{"formula": "Ir5Pt", "sg": "Cmmm", "case": "193Ir Mössbauer spectrum", "xc": "DFT-r2SCAN", "⟨δ⟩ relative to Ir metal [mm/s]": -0.11}